Calculated properties

Fr2HfF6 (P-3m1) was studied in PET-MAD-S 1.6 (machine-learned potential), where its unit-cell volume (Z = 1) equals 197.2 Å³.

Li2GeTe3 (Imm2) was studied in DFT (r2SCAN), where its unit-cell volume equals 364.8 Å³ and its number of atoms in the cell equals 12.

rubidium scandium chromium oxide (RbScCr$_2$O$_8$) (C2/m) was studied in DFT (r2SCAN), where its unit-cell volume equals 409.7 Å³ and its number of atoms in the cell equals 24.

intermetallic RuNiCuAl$_2$ (I4mm) was studied in DFT (r2SCAN), where its unit-cell volume equals 124.0 Å³ and its number of formula units Z equals 2.

Within DFT (r2SCAN), K$_4$GeSi$_2$Te$_6$ (C2) is found to have a unit-cell volume of 910.5 Å³ and a number of formula units Z of 2.

hcp Tc (P6$_3$/mmc) was studied in DFT (PBEsol), where its unit-cell volume (2 atoms) equals 27.93 Å³ and its volume per atom equals 13.96 Å³.

zirconium ruthenium iron silicide (ZrRuFeSi) (F$\bar{4}$3m) was studied in optPBE-vdW, where its unit-cell volume equals 228.0 Å³, its number of atoms in the cell equals 16 and its volume per atom equals 14.25 Å³.

Within DFT (PBEsol), bismuth indium oxide (BiInO$_3$) (P6$_3$/mmc) is found to have a unit-cell volume (10 atoms) of 151.8 Å³.